Q: What does r²SCAN+rVV10 shifted to the HSE06 gap give for triclinic C14H12Br2N8O4Pd [P-1, No. 2]?
A: The theoretical onset above band gap is 0.07 eV, the onset of direct absorption at 10 per μm is 3.84 eV, the direct absorption at 589 nm is 0.00 per μm and the efficiency of an ideal solar cell 0.5 μm thick by direct absorption is 5.1 %.